{"formula": "NaAgOsCl6", "sg": "P-31c, no. 163", "xc": "r²SCAN", "formation energy relative to the convex hull [meV atom⁻¹]": 24, "cohesive energy (E_coh) [eV per atom]": 3.15, "density ρ [g cm⁻³]": 4.16, "ΔH_f (incl. SOC) [eV per atom]": -0.954}
{"formula": "Ca2ZnAs2", "sg": "Cmc21, no. 36", "case": "at 600 K", "xc": "r²SCAN", "κ_lat [W m⁻¹ K⁻¹]": 1.3, "lattice contribution to thermal conductivity in the isotopically pure limit [W m⁻¹ K⁻¹]": 1.3, "κ_lat (grain size 100 nm) [W m⁻¹ K⁻¹]": 1.1, "lattice component of thermal diffusivity [mm²/s]": 0.76, "ρc_v [MJ/(m³ K)]": 1.72, "mode-heat-capacity-weighted average anharmonic linewidth as a percentage of frequency": 4.0}
{"formula": "Ca2AlTiO5", "sg": "Ima2, no. 46", "xc": "r²SCAN", "density ρ [g cm⁻³]": 3.56, "energy above the convex hull of competing phases [meV atom⁻¹]": 30, "cohesive energy (E_coh) [eV per atom]": 6.22, "total DOS at the Fermi energy [per eV per atom]": 0.15}
{"formula": "YAgZn", "sg": "P63/mmc, no. 194", "xc": "r²SCAN", "unscreened plasma frequency [eV]": 5.15, "square root of the mean-square Fermi velocity [×10⁵ m/s]": 5.17, "figure of merit ρ_0λ [×10⁻¹⁶ Ω m²]": 10.6, "ω_p,min [eV]": 5.09, "largest intraband plasma frequency [eV]": 5.19, "ρλ along the most favorable axis [×10⁻¹⁶ Ω m²]": 10.1}
{"formula": "Ga3AlSbP3", "sg": "Pm, no. 6", "xc": "MACE-MPA-0 (machine-learned potential)", "incompressibility [GPa]": 73}
{"formula": "C-type yttrium oxide", "case": "germanium–oxygen defect pair (Ge_Y–O_i)", "xc": "HSE", "remark": "the host may rearrange around Ge_Y–O_i(+3)", "pair binding energy (> 0 is attractive) for Fermi level at the host's own trapped hole's level [eV]": 0.53}
{"formula": "Ti4Sb2N", "sg": "I4/mmm", "xc": "r²SCAN", "orbital-resolved DOS at E_F for Ti 3d (eV⁻¹ per Ti atom)": 0.95, "orbital-resolved DOS at E_F for Sb 5s (eV⁻¹ per Sb atom)": 0.008, "orbital-resolved DOS at E_F for Sb 5p (eV⁻¹ per Sb atom)": 0.19, "orbital-resolved DOS at E_F for N 2p (eV⁻¹ per N atom)": 0.14}
{"formula": "PSe", "sg": "C2/m, no. 12", "xc": "r2SCAN+rVV10", "m_e*[010] [m₀]": 0.23, "effective mass of electrons at an angle of 6° to the normal of the ab plane [m₀]": 0.25, "electron mass 6° off the a-axis [m₀]": 0.83}